SevenNet-l3i5 (machine-learned potential) run on FePd3 in R-3m, No. 166, (11-20)-oriented surface, t_film = 5.4 Å finished: specific surface energy = 1.26 J/m2
DFT (r2SCAN) run on VCu5Al2 in Pmmm, No. 47, neutral vacant Al site (site 2 of 2), periodic cell with 32 atoms finished: density of electronic states g(E) within roughly 0.4 eV on either side of the Fermi level = 0.351 states/eV per atom, total spin moment ms of the cell = 0.000 μB, maximum site-projected spin moment = 1.996 μB